Calculated properties

Task: estimate the r2SCAN+rVV10 result for KCeGeSe4 (P21).
Answer: theoretical lowest direct bandgap 0.92 eV

Task: estimate the r²SCAN result for C3H8ON2 (Fdd2).
Answer: Kurtz–Perry effective second-harmonic generation coefficient d_KP 1.18 pm/V, maximum SHG coefficient d for parallel pump and harmonic polarizations 1.56 pm/V and Miller δ 0.477 pm/V

Task: estimate the r2SCAN shifted to the HSE06 gap result for Cs2CeTe3O12 (R-3m).
Answer: index of refraction at 589 nm for light polarized perpendicular to the c-axis 1.90 and n_c(589 nm) 1.96

Task: estimate the HSE06 result for CsBrCl2 (R-3m).
Answer: wavenumber of the lowest-lying optical phonon at the Brillouin zone centre (negative if imaginary) 47.40 cm⁻¹